Calculated properties

Na2SrOsO6 (#225) / HSE06 hybrid DFT / computed energy gap 2.02 eV
Mg3InN3 (P21/c) / r2SCAN meta-GGA / computed energy gap 1.50 eV